Computed values

We ran derived from AMSET without the carriers' screening of phonons (r²SCAN's bands fitted to HSE06's, with spin-orbit coupling), and from the phonons' Boltzmann equation (r²SCAN) on Zr2N2Se in #194 and found that its ZT_max (p-type, T = 600 K, κph scaled from 300 K) is 0.057.